Mg3Rh3Bi [R-3m]
functional: r2SCAN
remark: metallic, and in good metals electrons carry most of the heat
B/G ratio: 2.28
speed of sound (longitudinal): 4.72 km s⁻¹
speed of sound (transverse waves): 2.49 km s⁻¹
vm: 2.78 km s⁻¹
Debye temperature: 317 K
κph,min: 0.79 W/m-K

Cu2HgSiSe4 [Pmn21], Cu vacancy, in the growth that favours it most
functional: r2SCAN with HSE06 band edges
E_form at the VBM (q = 0): 0.61 eV
E_form at the VBM (q = -1): 0.65 eV

CuAl2O4 [Cm]
functional: r2SCAN+U
calculated band gap: 0.46 eV

CaHI(001)/cubic C(100) interface
functional: r2SCAN+rVV10
closest atomic contact across the interface: 3.30 Å

melt-quenched amorphous Ti0.72Ba0.28O1.72
functional: r2SCAN+rVV10
remark: a learned potential made the glass
volumetric mass density: 4.476 g/cm^3
Young's modulus: 85.188 GPa
average coordination number of the cations: 6.332
mean nearest-neighbour bond distance: 2.270 Å
formation energy E_f: -3.376 eV/atom

NbNi [P4/mmm]
functional: MACE-MPA-0 (machine-learned potential)
min. optical phonon freq. at Γ (imag. as negative): 105.8 cm^-1

MgGaAlO4 [P4122]
functional: r2SCAN
magnesium electric field gradient (Vzz): 0.41 ×10²¹ V/m²
Mg quadrupolar asymmetry parameter ηQ: 0.48
magnitude of e²qQ/h at the Mg site: 1.97 MHz
highest ν_NQR(Mg): 0.568 MHz
gallium electric field gradient (Vzz): 1.27 ×10²¹ V/m²
Ga quadrupolar asymmetry parameter ηQ: 0.61

orthorhombic antiperovskite Ca3SiO [Pnma], (121) surface plane
functional: r2SCAN
E_surf: 0.86 J/m²

Fm-3m Rb2Se(110) on Fd-3m Si(110), fit 4
functional: r2SCAN+rVV10
work of separation W_sep: 0.802 J/m²
closest atomic contact across the interface: 2.35 Å
interfacial dipole energy: -3.17 eV

Mg7Al13 [P-3m1]
functional: r2SCAN
mean atoms-in-molecules (AIM) charge on Mg: 1.51 e
mean atoms-in-molecules (AIM) charge on Al: -0.81 e

Hf3Si5 [Cmcm]
functional: r2SCAN
ρ_calc: 8.57 g/cm^3
Fermi-level density of states: 0.28 per eV per atom

BeCdSn2P4 [I-4]
functional: r2SCAN
root-mean-square displacement of Be along one axis at 298 K: 0.100 Å
root-mean-square displacement of Cd along one axis at 298 K: 0.105 Å
root-mean-square displacement of Sn along one axis at 298 K: 0.087 Å
root-mean-square displacement of P along one axis at 298 K: 0.088 Å

zinc blende boron phosphide [F-43m], at a temperature of 600 K
functional: r2SCAN
50% quantile of the κL-weighted phonon frequency distribution: 186 cm^-1
90% quantile of the κL-weighted phonon frequency distribution: 354 cm^-1

PdRhF6 [P21/c]
functional: r2SCAN
∂Eg/∂p: 35.2 meV/GPa
calculated slope of Eg versus the natural logarithm of volume: -1.77 eV
calculated volume deformation potential of the minimum direct band gap: -0.67 eV
d ln μ/d ln V of the magnetic moment μ: 1.60
bulk modulus (K): 50.2 GPa

Hf3Ir5B2 [P4/mbm]
functional: r2SCAN + spin-orbit coupling
remark: The undoped crystal's own electrons and holes change the coefficient by 10 μV/K or more up to 10²¹ per cm³ at 300 K, up to 10²¹ at 600 K and up to 10²¹ at 900 K, and the second set's often at heavier doping and lower temperature too. Those values, of which some even have their sign reversed, hang on the overlap, and on giving electrons and holes the same relaxation time. r2SCAN can close a real gap. HSE06 gives these bands no gap
intrinsic thermopower at 300 K with a scattering rate proportional to the density of states: 8 μV/K
intrinsic thermopower at 600 K with a scattering rate proportional to the density of states: 12 μV/K
intrinsic thermopower at 900 K with a scattering rate proportional to the density of states: 12 μV/K

Ta2VRu [P4/mmm]
functional: r2SCAN
tantalum electric field gradient (Vzz): 4.86 ×10²¹ V/m²
Ta quadrupolar asymmetry parameter ηQ: 0.46
magnitude of e²qQ/h at the Ta site: 373 MHz
highest ν_NQR(Ta): 78.2 MHz
vanadium electric field gradient (Vzz): -2.60 ×10²¹ V/m²
V quadrupolar asymmetry parameter ηQ: 0.00

Sc2Fe3Si4 [P21/c]
functional: r2SCAN
3d orbital population per Sc atom (occupied states): 2.1
centroid of the occupied Sc 3d PDOS (EF = 0): -2.63 eV
3d orbital population per Fe atom (occupied states): 7.0
centroid of the occupied Fe 3d PDOS (EF = 0): -2.24 eV
3p orbital population per Si atom (occupied states): 3.0
centroid of the occupied Si 3p PDOS (EF = 0): -3.88 eV

CdZn4S5 [P3m1], self-trapped electron
functional: r2SCAN
remark: no self-trapped carrier was found
self-trapping energy: 0.00 eV

CeNi2Si2 [I4/mmm], (100) surface, 8.0 Å film
functional: PBEsol
density of electronic states g(E) within roughly 0.2 eV on either side of the Fermi level: 1.611 states/eV per atom
spin polarization near EF: 39.49 %
maximum site-projected spin moment: 0.713 μ_B

MnFe6Ga [P-6m2]
functional: r2SCAN
C_abs/V of a small sphere in water (400–700 nm): 12 μm²/μm³
C_abs/V of a small sphere in water (700–1350 nm): 4.3 μm²/μm³

CuGa2PS2 [I-4m2], uniaxial [001] strain of +4.5%
functional: TM
remark: doubtful: the cell isn't fully relaxed
cell volume per atom: 19.2 Å³/atom

r-BS [R-3m], electrons
functional: HSE06 + spin-orbit coupling
thermopower at 900 K for a doping level of 1e+18 cm⁻³: -764 μV/K
thermopower at 900 K for a doping level of 1e+19 cm⁻³: -566 μV/K
thermopower at 900 K for a doping level of 1e+20 cm⁻³: -368 μV/K
thermopower at 900 K for a doping level of 1e+21 cm⁻³: -175 μV/K

Ag2GeSeS2 [Cmc21]
functional: r2SCAN
remark: without LO-TO splitting
ω_max(Γ): 405 cm^-1

LaEr3S6 [P21/m], (100) surface plane, S-terminated, with Er and S beneath, from the bulk band edges
functional: HSE06
remark: 4f levels left out
surface ionization potential (IP): 5.70 eV

CsCl-type ZrZn, n-type conduction
functional: HSE06 + spin-orbit coupling
thermopower at 900 K for a doping level of 1e+18 cm⁻³: 21 μV/K
thermopower at 900 K for a doping level of 1e+19 cm⁻³: 20 μV/K
thermopower at 900 K for a doping level of 1e+20 cm⁻³: 14 μV/K
thermopower at 900 K for a doping level of 1e+21 cm⁻³: -48 μV/K

YFe6As4 [P-6m2]
functional: r2SCAN
net spin moment: 0.00 μ_B/atom

Zr2Ru3Sb2 [R3m], (10-11) surface plane, terminated by a half layer of Sb, with Zr beneath
functional: r2SCAN
work function φ: 3.60 eV

AgSiF6 [P-1]
functional: HSE06
calculated band gap: 2.86 eV

Pt5Ge2 [C2/c]
functional: r2SCAN
elastic stiffness constant C11: 271 GPa
elastic stiffness constant C12: 128 GPa
elastic stiffness constant C13: 149 GPa
elastic stiffness constant C22: 263 GPa
elastic stiffness constant C23: 192 GPa
elastic stiffness constant C33: 339 GPa

Ca2Rh3Zn [R-3m], neutral Rh-on-Zn antisite defect, 24-atom simulation cell
functional: r2SCAN
average outward breathing displacement of the defect's nearest neighbours: 0.004 Å
maximum host-atom displacement: 0.032 Å

Li4RhSbO6 [C2]
functional: r2SCAN
CBM effective mass: 3.50 m_0

C6H4N2Se [P21/c], at 6 gigapascals
functional: rVV10
remark: doubtful: the result may have an error that comes from the set-up or the analysis
CBM effective mass: 3.09 m_0